First-principles data

When HfSiO4(100) with an Y2SiO5(10-1) overlayer is calculated with r2SCAN+rVV10 with HSE06 band edges, the valence offset (film less substrate) is 0.35 eV and the conduction offset (film less substrate) is -0.38 eV. When PbBrF(001) with a NiO(100) overlayer is calculated with r2SCAN+rVV10 with HSE06 band edges, the valence offset (film less substrate) is 1.92 eV and the conduction offset (film less substrate) is 3.29 eV. We ran r2SCAN+rVV10 with HSE06 band edges on Zn2V2O7(110) with an AlN(10-10) overlayer and found that its valence offset (film less substrate) is 1.75 eV and its conduction offset (film less substrate) is 3.94 eV. We ran r2SCAN+rVV10 with HSE06 band edges on P4/nmm WO3(001) on Fm-3m LiCl(100) and found that its valence offset (film less substrate) is -1.32 eV and its conduction offset (film less substrate) is -7.55 eV. When MoSe2(0001) with a SrMg2N2(10-11) overlayer, fit 2 is calculated with r2SCAN+rVV10 with HSE06 band edges, the valence offset (film less substrate) is 0.453 eV and the conduction offset (film less substrate) is 2.00 eV. When rhombohedral Al2O3(0001) with a Sb2Te3(0001) overlayer is calculated with r2SCAN+rVV10 with HSE06 band edges, the valence offset (film less substrate) is 2.23 eV and the conduction offset (film less substrate) is -5.75 eV. When trigonal SiO2(10-10) with an InGaZnO4(11-20) overlayer is calculated with r2SCAN+rVV10 with HSE06 band edges, the valence offset (film less substrate) is 0.94 eV and the conduction offset (film less substrate) is -3.94 eV. We ran r2SCAN+rVV10 with HSE06 band edges on Ba2PbO4(110) with a RbCl(110) overlayer, fit 2 and found that its valence offset (film less substrate) is -1.28 eV and its conduction offset (film less substrate) is 2.60 eV. We ran r2SCAN+rVV10 with HSE06 band edges on TiS3(001) with a SrTiO3(110) overlayer, fit 2 and found that its valence offset (film less substrate) is -1.08 eV and its conduction offset (film less substrate) is 1.17 eV. We ran r2SCAN+rVV10 with HSE06 band edges on HgCdTe2(001) [zincblende (100)] with an InGaO3(10-12) overlayer and found that its valence offset (film less substrate) is -3.18 eV and its conduction offset (film less substrate) is -0.32 eV. When Fm-3m NaBr(110) on Pm-3m KMnF3(110), fit 2 is calculated with r2SCAN+rVV10 with HSE06 band edges, the valence offset (film less substrate) is -1.61 eV and the conduction offset (film less substrate) is -1.35 eV. When CaGa2As2(20-25) with a rhombohedral InSe(0001) overlayer is calculated with r2SCAN+rVV10 with HSE06 band edges, the valence offset (film less substrate) is -1.60 eV and the conduction offset (film less substrate) is -0.880 eV. We ran r2SCAN+rVV10 with HSE06 band edges on Mg2Sn(111) with an Ag2BaSnSe4(010) overlayer and found that its valence offset (film less substrate) is -0.94 eV and its conduction offset (film less substrate) is -0.10 eV. We ran r2SCAN+rVV10 with HSE06 band edges on R-3m Ba3As2O8(01-15) on I-42d AgAlSe2(103) and found that its valence offset (film less substrate) is -3.03 eV and its conduction offset (film less substrate) is 0.92 eV. We ran r2SCAN+rVV10 with HSE06 band edges on BaZnOS(010) with a RuAl2(001) overlayer and found that its valence offset (film less substrate) is 2.94 eV and its conduction offset (film less substrate) is 0.16 eV. We ran HSE on ZnSiAs2(110) with a CuInS2(110) overlayer (remark: not checked against measurements) and found that its valence offset (film less substrate) is -0.46 eV and its conduction offset (film less substrate) is -0.96 eV.